DFT results

InGa2TiP4 [P-42m] by DFT-PBEsol => conventional cell volume 174.3 Å³, number of formula units Z 1, volume per atom 21.79 Å³
C2Mn2Sr [I4/mmm, no. 139] by MACE-MPA-0 (machine-learned potential) => conventional cell volume (10 atoms) 135.0 Å³, volume per atom 13.50 Å³
Ba3Y(BO3)3 [R-3] by DFT-r2SCAN => conventional cell volume (hexagonal axes) 1381 Å³, number of formula units Z 6
O13Ti8 [P-1, no. 2] by DFT-HSE06 => conventional cell volume (42 atoms) 456.5 Å³
PdSb2 [Pa-3] by r²SCAN+rVV10 => conventional cell volume (Z = 4) 274.1 Å³
FePbRuZr [F-43m, no. 216] by SevenNet-0 (machine-learned potential) => conventional cell volume 272.0 Å³, number of formula units Z 4
Hf3S4Se2 [P31m] by r²SCAN+D3(BJ) => conventional cell volume (9 atoms) 210.3 Å³
rubidium auride (RbAu) [Pm-3m, no. 221] by PBE+D3(BJ) => conventional cell volume 67.31 Å³, number of formula units Z 1
HfMo2N4Ti [P2/m, no. 10] by DFT-r2SCAN => conventional cell volume (8 atoms) 82.94 Å³
In2O3 [Pbcn] by MACE-MPA-0 (machine-learned potential) => conventional cell volume (20 atoms) 256.2 Å³
CuScTe2 [P-421m, no. 113] by optB88-vdW => conventional cell volume (8 atoms) 201.6 Å³
AgPt2Y2 [Immm, no. 71] by DFT-r2SCAN => conventional cell volume (10 atoms) 212.5 Å³
Ba2Sr6MnTi7O22 [Cmm2] by r²SCAN+U => conventional cell volume (76 atoms) 978.9 Å³
wurtzite AlP [P63mc] by MACE-MPA-0 (machine-learned potential) => conventional cell volume (4 atoms) 83.18 Å³, volume per atom 20.80 Å³
CdI [Pnnm] by r²SCAN+rVV10 => conventional cell volume 277.3 Å³, number of formula units Z 4
ReCl3 [R-3m] by RPBE (remark: it relaxed far from the starting structure) => conventional cell volume (hexagonal axes, Z = 18) 2566 Å³
NaPd2Y [Fm-3m, no. 225] by DFT-r2SCAN => conventional cell volume (16 atoms) 314.9 Å³, volume per atom 19.68 Å³
calcite-type GaBO3 [R-3c] by DFT-PBEsol => conventional cell volume (hexagonal axes, 30 atoms) 258.6 Å³, volume per atom 8.618 Å³
demicheleite-(Br) (bismuth thiobromide) [Pnma, no. 62] by DFT-PBEsol => conventional cell volume 322.1 Å³, number of formula units Z 4, volume per atom 26.84 Å³
sodium monoxide (Na2O) [Fm-3m, no. 225] by DFT (LDA) => conventional cell volume 159.0 Å³, number of atoms in the cell 12
MoTaW6 [P4/mmm, no. 123] by MACE-MPA-0 (machine-learned potential) => conventional cell volume (8 atoms) 129.8 Å³
AgCu3OS [R3m, no. 160] by PBE+U+D3(BJ) => conventional cell volume (hexagonal axes, 18 atoms) 296.5 Å³
AsGaIn3N3 [P3m1, no. 156] by SevenNet-0 (machine-learned potential) (remark: doubtful: it relaxed to a cell whose proportions differ from the given one's by over 8%) => conventional cell volume 139.3 Å³, number of formula units Z 1, volume per atom 17.41 Å³
AsCu3S3Se [Ama2, no. 40] by DFT-r2SCAN => conventional cell volume 604.9 Å³, number of formula units Z 4
MgNScZr2 [P4/mmm, no. 123] by DFT-HSE06 => conventional cell volume 90.72 Å³, number of formula units Z 1, volume per atom 18.14 Å³
wurtzite lithium bromide by DFT-PBEsol => conventional cell volume 98.00 Å³, number of formula units Z 2, volume per atom 24.50 Å³
hafnium(IV) bromide (HfBr4) [P2/c, no. 13] by r²SCAN+rVV10 => conventional cell volume (10 atoms) 317.4 Å³
B2Ir2Lu [Fddd, no. 70] by DFT-r2SCAN => conventional cell volume (40 atoms) 570.4 Å³, volume per atom 14.26 Å³
MoRu3 [P-6m2] by DFT-PBE => conventional cell volume 56.99 Å³, number of formula units Z 1
Ba4GePb2SiZn4 [Imm2, no. 44] by DFT-HSE06 => conventional cell volume 731.3 Å³, number of atoms in the cell 24
InLaSe5Sr2 [Cmc21, no. 36] by r²SCAN+rVV10 => conventional cell volume 1027 Å³, number of atoms in the cell 36, volume per atom 28.53 Å³
dinitrogen oxide (N2O) [Pnma, no. 62] by HSE06+D3 => conventional cell volume 192.8 Å³, number of atoms in the cell 12